{"formula": "Hf3NbC2N2", "sg": "R-3m", "xc": "r2SCAN", "hafnium 5d density of states at the Fermi energy per eV per hafnium atom": 0.36, "niobium 4d density of states at the Fermi energy per eV per niobium atom": 0.55, "carbon 2p density of states at the Fermi energy per eV per carbon atom": 0.14, "nitrogen 2p density of states at the Fermi energy per eV per nitrogen atom": 0.11}
{"formula": "KAgPbF6", "sg": "P312", "xc": "AM05", "cell volume per atom [Å^3/atom]": 19.7}
{"formula": "(201)-oriented Sr8Ga7 surface", "sg": "P213", "xc": "r2SCAN", "workfunction [eV]": 2.58}
{"formula": "CaTl2P2", "sg": "P63/mmc", "xc": "HSE06", "calculated energy gap [eV]": 0.00}
{"formula": "W2MoSe6", "sg": "P-6m2", "case": "under biaxial strain of +0.75% in the (0001) plane", "xc": "r2SCAN+D3(BJ)", "cell volume per atom [Å^3/atom]": 21.4}
{"formula": "defect chalcopyrite ZnGa2S4", "sg": "I-4", "case": "Ga on Zn's site", "xc": "DD-RSH-CAM", "ε(+1/−1) − Ev [eV]": 3.66, "Ec − ε(+1/−1) [eV]": 0.49}
{"formula": "HoBr2Cl", "sg": "C2/m", "xc": "r2SCAN+rVV10", "electron effective mass at 15° from the a axis [m₀]": 0.99, "electron effective mass along b [m₀]": 1.4, "electron effective mass along a direction 15° from the reciprocal axis c* [m₀]": 1.7}
{"formula": "Hg2SiS4", "sg": "I-42m", "xc": "r2SCAN", "me* [m₀]": 0.21}
{"formula": "MnFeCo2Al4", "sg": "Imm2", "xc": "r2SCAN", "ΔEf [eV per atom]": -0.37}
{"formula": "Ti4Ta2Al3N3", "sg": "C2/c", "xc": "r2SCAN", "2p-projected electron count per N site in the occupied bands": 4.1, "N 2p-band center vs. EF (occupied states) [eV]": -6.14}
{"formula": "NbCoRhGa", "sg": "F-43m", "xc": "r2SCAN", "magnetic moment at the Nb site [Bohr magnetons]": 0.09, "magnetic moment at the Co site [Bohr magnetons]": 1.68, "magnetic moment at the Rh site [Bohr magnetons]": 0.28}
{"formula": "Sr6GaN5", "sg": "P63/mcm", "xc": "r2SCAN + spin-orbit coupling", "remark": "The undoped crystal's own electrons and holes change the coefficient by 10 μV/K or more up to 10¹⁹ per cm³ at 600 K and up to 10²⁰ at 900 K, and the second set's often at heavier doping and lower temperature too. Those values, of which some even have their sign reversed, hang on the gap, and on giving electrons and holes the same relaxation time. r2SCAN usually makes a gap too narrow. HSE06 gives these bands a gap of 1.17 eV", "intrinsic thermopower at room temperature [μV/K]": -717, "intrinsic thermopower at 600 K [μV/K]": -414, "intrinsic thermopower at 900 K [μV/K]": -308}
{"formula": "Sb6O7(SO4)2", "sg": "Ccc2", "xc": "r2SCAN shifted to the HSE06 gap", "E_onset (direct absorption, α = 1/μm) [eV]": 4.77, "calculated E_onset − Eg [eV]": 0.20, "E_onset (direct absorption, α = 10/μm) [eV]": 5.12, "direct absorption coefficient at 589 nm [per μm]": 0.00, "limiting efficiency of a 0.5-micrometre-thick solar cell based on the direct absorption spectrum [%]": 0.0}
{"formula": "Mg2GeSiN4", "sg": "Pc", "xc": "derived from DFT (r2SCAN)", "band gap of the r2SCAN starting point for G0W0 [eV]": 4.08}
{"formula": "YAgOS", "sg": "Pcca", "xc": "r2SCAN", "distance between the nearest yttrium and oxygen atoms [Å]": 2.23, "distance between the nearest silver and sulfur atoms [Å]": 2.48}
{"formula": "Ca2NiPt4Ge3", "sg": "P-4m2", "xc": "r2SCAN", "cell volume per atom [Å^3/atom]": 18.0}
{"formula": "La4SiO8", "sg": "Pnma", "case": "nitrogen atom occupying an oxygen lattice site, 4c lattice site at (0.34, 0.25, 0.76) in reduced coordinates", "xc": "r2SCAN with HSE06 band edges", "zero-phonon line energy E_ZPL for capture of an electron by the defect with charge 0 [eV]": 3.93, "relaxation energy E_rel (electron capture, initial charge 0) [eV]": 0.94, "average phonon energy ⟨ħω⟩ for electron trapping at a defect of charge 0 [meV]": 64, "lower limit on the Huang–Rhys factor for electron capture by a center of charge 0": 14.6, "classical barrier for nonradiative electron capture in the 0 charge state [eV]": 2.39, "free-to-bound emission peak (radiative electron capture, initial q = 0) [eV]": 2.99}
{"formula": "Mn3PtS8", "sg": "R-3m", "xc": "r2SCAN+rVV10", "effective hole mass parallel to the ab plane [m₀]": 1.7, "mh* along c [m₀]": 0.84}
{"formula": "CrSnSe3", "sg": "P21/m", "case": "at 300 K", "xc": "r2SCAN+rVV10", "remark": "metallic, and in good metals electrons carry most of the heat; the lattice part leaves out scattering by electrons, so may be too high", "κ_lat [W/(m K)]": 3.8, "κL (isotopically pure) [W/(m K)]": 3.9, "κ_lat (grain size 100 nm) [W/(m K)]": 2.3, "lattice thermal diffusivity (D_lat) [mm²/s]": 2.3, "heat capacity at constant volume (Cv) [MJ/(m³ K)]": 1.68, "heat-capacity-weighted anharmonic phonon linewidth as a percentage of frequency": 1.3}
{"formula": "TiOsAl2", "sg": "F-43m", "xc": "LDA", "calculated energy gap [eV]": 0.28}
{"formula": "glassy 86.4SnO2·13.6In2O3", "xc": "r2SCAN+rVV10", "remark": "a learned potential made the glass", "constant-volume specific heat (harmonic approximation, 500 K) [J/(g K)]": 0.435, "constant-volume specific heat (harmonic approximation, 600 K) [J/(g K)]": 0.449}
{"formula": "BaPdF5", "sg": "P-1", "xc": "r2SCAN", "elastic tensor component C24 [GPa]": -5.1, "elastic tensor component C25 [GPa]": 0.5, "elastic tensor component C26 [GPa]": 2.2, "elastic tensor component C34 [GPa]": -6.3, "elastic tensor component C35 [GPa]": -1.4, "elastic tensor component C36 [GPa]": -5.9}
{"formula": "gamma-gallium(II) selenide", "sg": "R3m", "case": "at 600 kelvin", "xc": "r2SCAN+rVV10", "median vg of heat-carrying phonons along the direction of lowest κ [km s⁻¹]": 1.3, "median heat-carrier lifetime in the least thermally conductive direction [ps]": 41}
{"formula": "CaZrO3 (calcium zirconium oxide)", "sg": "R3c", "case": "at 600 kelvin", "xc": "r2SCAN", "third-order anharmonic force in classically sampled thermal configurations as a percent of the harmonic force": 21, "percentage share of four-phonon interactions in the scattering of heat-conducting phonons": 9, "Wigner coherence term as a percentage of total κL": 15}